Simulation summary

Calculations on Fe3Ni5B4 in Pm, no. 6 with SevenNet-l3i5 (machine-learned potential) yield a unit cell volume of 106.2 Å³ and a number of formula units Z of 1. With hybrid DFT (HSE06), we obtain for MgHgZn2Te4 in P-4m2, no. 115 a volume of the unit cell of 253.7 Å³, a number of formula units Z of 1 and a volume per atom of 31.71 Å³. With MEAM (force field), we obtain for Co3NiAl3 in R3m (remark: doubtful: it relaxed to a cell whose proportions differ from the given one's by over 8%) a cell volume (hexagonal axes) of 272.7 Å³ and a number of atoms in the cell of 21. Calculations on Pb2Bi2NiTi3O12 in P1 with r²SCAN+U yield a cell volume V of 264.4 Å³ and a number of formula units Z of 1. Calculations on CaGa2SiO6 in Cc with SevenNet-l3i5 (machine-learned potential) yield a volume of the unit cell (40 atoms) of 465.1 Å³ and a volume per atom of 11.63 Å³. With DFT (r2SCAN), we obtain for Na2Li3(N3)5 in C2/m, no. 12 a volume of the conventional unit cell of 482.0 Å³, a number of formula units Z of 2 and a volume per atom of 12.05 Å³. Calculations on InSn in C2/m, no. 12 with MACE-MPA-0 (machine-learned potential) (remark: doubtful) yield a cell volume V of 109.5 Å³ and a number of atoms in the cell of 4. Calculations on SnSiGe2 in P-4m2, no. 115 with DFT-PBEsol yield a volume of the conventional unit cell (4 atoms) of 98.44 Å³. Calculations on SrPtSb in P-6m2, no. 187 with TM yield a unit cell volume (3 atoms) of 78.27 Å³ and a volume per atom of 26.09 Å³. Calculations on CdMnCr4Se8 in F-43m with DFT (r2SCAN) yield a unit cell volume of 1238 Å³ and a number of formula units Z of 4. With SevenNet-0+D3(BJ) (machine-learned potential), we obtain for CdHg5Se5S in Pm a conventional cell volume (Z = 1) of 344.6 Å³ and a volume per atom of 28.72 Å³. Calculations on B2 ZrRu with MACE-MPA-0 (machine-learned potential) yield a unit-cell volume (2 atoms) of 35.21 Å³.